First-principles data

formula; space group; system; theory; remark; result; expt.
a-Zr0.35La0.13Te0.52O1.94; -; -; r²SCAN+rVV10; a learned potential made the glass; "density 5.469 g/cm³; Young's modulus 60.938 GPa; mean coordination of the cations 5.234; mean bond length 2.126 Å; formation energy -2.328 eV/atom"; -
PrTl; Pm-3m; -; r2SCAN meta-GGA; -; "elastic constant (C11) 66.8 GPa; elastic constant (C12) 51.3 GPa; elastic constant (C44) 32.2 GPa"; -
(061)-oriented Sc2InO surface; Cmcm; -; r²SCAN+rVV10; -; surface energy 1.4 J/m2; -
SnON; C2/m; -; r²SCAN+rVV10; -; "field gradient Vzz (Sn) -30.1 ×10²¹ V/m²; field gradient's asymmetry (Sn) 0.14; field gradient Vzz (O) 2.16 ×10²¹ V/m²; field gradient's asymmetry (O) 0.04; quadrupole coupling size (O) 1.34 MHz; highest NQR line (O) 0.402 MHz"; -
MnPt8; Immm; -; r2SCAN meta-GGA; -; "electrons per atom (filled shells, Mn 3d) 5.5; band centre from the Fermi level (filled shells, Mn 3d) -2.99 eV; electrons per atom (filled shells, Pt 5d) 9.0; band centre from the Fermi level (filled shells, Pt 5d) -3.41 eV"; -
SrIrGa4; Pmma; -; r2SCAN meta-GGA; metallic, and in good metals electrons carry most of the heat; "bulk over shear modulus 1.82; longitudinal sound speed 3.97 km/s; transverse sound speed 2.24 km/s; mean sound speed 2.49 km/s; Debye temperature 275 K; minimum lattice thermal conductivity 0.65 W/(m K)"; -
K2BaMo2O8; R-3m; -; r2SCAN meta-GGA; -; "shear modulus 16.5 GPa; Young's modulus 43.5 GPa; Poisson ratio 0.32; density 4.00 g/cm³; hydrostatic bulk modulus 39.1 GPa; universal anisotropy index 0.29"; -
hexagonal InGaO3; P63/mmc; interstitial H; HSE06 hybrid DFT; -; "transition level above valence band (+1/0) 3.25 eV; transition level below conduction band (+1/0) 0.02 eV"; -
ilmenite-type ZnGeO3; R-3; erbium at the zinc position (Er_Zn), defect formation energy minimized over growth conditions; r²SCAN with HSE06 band edges; -; formation energy with Fermi level in mid gap 0.04 eV; -
alpha-Tb; -; -; optB86b-vdW; -; bulk modulus 42 GPa; bulk modulus 38.4 GPa (298 K)
ordered AlSe0.75S0.25; Cm; -; BEEF-vdW; doubtful; electron effective mass 0.55 m_e; -
B2NP; P-4m2; biaxially strained by +1.5% in the (110) plane; DFT (PBEsol); without LO-TO splitting; highest zone-center phonon 953 cm-1; -
β-Sr2SiO4; P2_1/c; oxygen vacancy (V_O), Wyckoff 4e, fractional coordinates (0.15, 0.68, 0.64), defect formation energy minimized over allowed chemical potentials; r²SCAN with HSE06 band edges; further charges may be stable; "formation energy with Fermi level at valence band top (charge +2) -6.00 eV; formation energy with Fermi level at valence band top (charge +1) -2.23 eV; formation energy with Fermi level at valence band top (charge 0) 0.94 eV"; -
Ba4GaAs4; P4_2/nmc; -; r²SCAN+rVV10; -; "mean Bader basin volume (Ba) 29.7 Å³; mean Bader basin volume (Ga) 15.5 Å³; mean Bader basin volume (As) 41.6 Å³"; -
SnBr2I2; C2/c; -; HSE06+D3(BJ); doubtful; hole mass (harmonic mean over directions) 1.825 m_e; -
AgV2(PO4)(P2O7); C2/c; -; r²SCAN+U; -; "electron mass (along c) 4.0 m_e; electron mass (along b) 4.9 m_e; electron mass (normal to the bc plane) 30 m_e"; -
Ba2TeSe2; I4/mmm; -; r²SCAN + spin-orbit coupling; -; "undoped conductivity over relaxation time (a, 900 K) 0.00099 ×10¹⁸ per Ω m s; undoped conductivity over relaxation time (c, 900 K) 0.0024 ×10¹⁸ per Ω m s"; -
Cu3(PO4)2; P-1; -; r2SCAN meta-GGA; -; "mean on site force constant (Cu) 201 N/m; mean on site force constant (P) 943 N/m; mean on site force constant (O) 343 N/m"; -
SnSe2 on WSe2; -; -; HSE06 with r²SCAN's spin-orbit shift; -; "calculated lower sheet's gap 1.72 eV; calculated upper sheet's gap 1.45 eV"; -
Rb2BeTe2; Ibam; -; r²SCAN+rVV10 shifted to the HSE06 gap; -; "refractive index at long wavelengths 2.14; electronic permittivity 4.58; refractive index at 589 nm 2.26; birefringence at long wavelengths 0.098; birefringence at 589 nm 0.118; Abbe number 13"; -
ordered Zn0.5Cd0.5At2; I-4; superlattice with 1/1 periodicity; PET-MAD-S 1.6 (machine-learned potential); -; formation energy -0.7 eV/atom; -
monoclinic Gd2O3; C2/m; -; HSE06, on the structure from r²SCAN; -; electronic permittivity 4.05; Gd2O3 (phase not stated): electronic permittivity 4.4 (from n squared)
W2MoSe2S4; P-6m2; tungsten vacancy (V_W), defect formation energy minimized over growth conditions; r²SCAN+rVV10 with HSE06 band edges; further charges may be stable; "formation energy with Fermi level at valence band top (charge 0) 4.66 eV; formation energy with Fermi level at valence band top (charge -1) 5.01 eV; formation energy with Fermi level at valence band top (charge -2) 5.95 eV; formation energy with Fermi level at valence band top (charge -3) 6.80 eV"; -
CaPtCd; Pnma; -; r2SCAN meta-GGA; -; volume 22 Å³/atom; -
Mg3Zn2Se5; I-4m2; -; SCAN; -; formation energy -1.2 eV/atom; -
HfZr2TiS8; P2; -; r²SCAN+D3(BJ); -; calculated smallest direct gap 0.998 eV; -
Rb2In3Br8; C2/m; -; r²SCAN+rVV10; -; calculated band gap 0.0 eV; -
Zr5Se8; Cm; -; HSE06 hybrid DFT; -; calculated band gap 0.0 eV; -
beta-Si3N4; P63/m; O on N's site next to interstitial H; HSE06 hybrid DFT; the host may rearrange around O_N–H_i(0); net spin moment (charge 0) 0 μB; -
FeIn2TeSe3; P1; -; r²SCAN+rVV10; -; "elastic constant (C45) -0.7 GPa; elastic constant (C46) 0.5 GPa; elastic constant (C56) 0.5 GPa"; -
SnSe; Fmm2; 119Sn nuclear gamma resonance (NGR) spectrum; r²SCAN+rVV10; -; "isomer shift against CaSnO3 or SnO2 (Sn) 3.42 mm/s; quadrupole splitting (Sn) 1.05 mm/s; field gradient Vzz (Sn) -12.6 ×10²¹ V/m²; field gradient's asymmetry (Sn) 0.15"; -
MnRuIrSi; F-43m; -; r2SCAN meta-GGA; -; "reflectance (450 nm) 46 %; reflectance (550 nm) 47 %; reflectance (633 nm) 52 %; reflectance (650 nm) 53 %"; -